B3LYP gives Ca₂TiO₄ (#139) a net magnetic moment of 0.00 μB per atom.

r2SCAN+rVV10 predicts that amorphous 57.1ZnO·16.1In₂O₃·18.6SnO₂·8.1Ga₂O₃ (remark: a learned potential made the glass) has a harmonic heat capacity (500 K) of 0.490 J/(g K) and a harmonic heat capacity (600 K) of 0.504 J/(g K).

HSE06 gives the Al-Si pair (Al(Hf)–Si(Hf)) in ordered Hf₀.₅Zr₀.₅O₂ (#7) (an ordered alloy) (remark: the host may rearrange around Al_Hf–Si_Hf(+1); the host may rearrange around Al_Hf–Si_Hf(+2)) a transition level above valence band (+2/+1) of 0.66 eV and a transition level below conduction band (+2/+1) of 4.92 eV.

HSE06 predicts that MgZn3Se4 (P-43m) (on the lattice of MgZn3Po4) has a mean electron effective mass of 0.11 electron masses.

r²SCAN predicts that ScPtPdZn (#119) has a density of states within about 0.2 eV of the Fermi level of 0.344 states/eV per atom, a mean Fermi velocity of 6.255 10⁵ m/s, a Drude plasma energy (mean over directions) of 5.090 eV, a Drude plasma energy (in the basal plane) of 3.437 eV, a Drude plasma energy (along c) of 7.355 eV and a resistivity times mean free path, ρλ (mean over directions) of 13.67 10⁻¹⁶ Ω m².

r2SCAN+U predicts that Y₁₁W₁₂SiO₄₈ (#1) has a volume of 12.9 Å³ per atom.

r2SCAN+U gives LaNiIrO₆ (#149) (remark: elastically unstable) an elastic constant (C11) of 206 GPa, an elastic constant (C12) of 135 GPa, an elastic constant (C13) of 101 GPa, an elastic constant (C33) of 177 GPa, an elastic constant (C44) of 48.0 GPa and an elastic constant (C15) of -31.0 GPa.

r2SCAN+rVV10 gives ordered Cs₀.₅K₀.₅Au₂P (#119) a formation energy of -0.38 eV per atom.